First-principles data

[PET-OMat-S (machine-learned potential)] MgPb2SnS4 (P2/m, monoclinic), +2.4% uniaxial strain along [100] (remark: without LO-TO splitting): highest optical phonon frequency at Γ = 239 cm⁻¹
[GGA-PBEsol] Nb2VB4 (Immm): incompressibility = 282 GPa